Computed values

(001) SrSb2 surface in P2_1/m, no. 11 by r2SCAN+rVV10 (remark: perhaps lowered by a distortion) → surface energy σ 0.61 J m⁻²